DFT results

- As4Ca2Ni3Pd in P-4m2, #115: DFT (r2SCAN) cell volume per atom 16.8 Å³ per atom
- layered perovskite BaIn2La2O7, Vac_O center, Wyckoff site 8j, x = 0.31, y = 0.31, z = 0.29, optimal growth conditions for forming the defect: r²SCAN with HSE06 band edges (remark: further charges may be stable) midgap formation energy 0.72 eV
- C17H11CoN3O4 in Pc, #7: r²SCAN+rVV10 cell volume per atom 9.9 Å³ per atom
- NiRh2Y3 in P4/mmm, #123: DFT (r2SCAN) average net Bader charge per Y atom 1.57 e, average net Bader charge per Ni atom -1.43 e, average net Bader charge per Rh atom -1.65 e
- SSe2Zr in P2_1/m, #11, T/K = 300: r²SCAN+rVV10 cutoff frequency for 50% of the phonon heat transport in 100 nm grains 64 cm-1, cutoff frequency for 90% of the phonon heat transport in 100 nm grains 141 cm-1
- PdRuY2 in P4/mmm, #123: DFT (r2SCAN) C_abs/V of a small sphere in water (400–700 nm) 20 μm²/μm³, C_abs/V of a small sphere in water (700–1350 nm) 7.6 μm²/μm³
- Fe2RuV in F-43m, #216: DFT (r2SCAN) cell volume per atom 12.7 Å³ per atom
- GaGe2Sc5 in I4/mcm, #140: DFT (r2SCAN) reflectance at a wavelength of 450 nm 44 %, reflectance at a wavelength of 550 nm 41 %, reflectance at a wavelength of 633 nm 48 %, reflectance at a wavelength of 650 nm 50 %
- Pt6UY in P4/mmm, #123: DFT (r2SCAN) density of states at the Fermi level 0.62 per eV per atom
- AgCuRh in P4/nmm, #129: DFT (r2SCAN) Re(ε) at 633 nm -18, imaginary permittivity ε″ at 633 nm 21
- Br6Na2Zr in R-3, #148: r²SCAN+rVV10 basal-plane hole effective mass 2.7 m₀, hole effective mass along the c axis 0.58 m₀
- CuLaSe2SrTe in Cmcm, #63: hybrid DFT (HSE06) theoretical smallest valence-to-conduction band separation at the same k-point 1.81 eV, theoretical band gap with SOC 1.63 eV, theoretical spin-orbit-corrected direct band-gap energy 1.71 eV
- K2Mo3O10 in C2/c, #15: DFT (r2SCAN) electron effective mass in a direction tilted 2 degrees from the c axis 6.7 m₀, electron effective mass m_e* along the b direction 11 m₀
- ScZrCo2 in Fm-3m: DFT (r2SCAN) Sc atomic magnetic moment μ(Sc) -0.30 μB, Zr atomic magnetic moment μ(Zr) -0.32 μB, Co atomic magnetic moment μ(Co) 1.30 μB
- Cs2Pd2RbS4Tl in Cm, #8, applied [001]–[010] shear of +3.38%: DFT-PBEsol (remark: without LO-TO splitting) top zone-centre optical mode 325 cm-1
- Au8Ba3Sn3 in C2/m, #12: DFT (r2SCAN) ρ × λ (worst axis) 29.1 ×10⁻¹⁶ Ω m²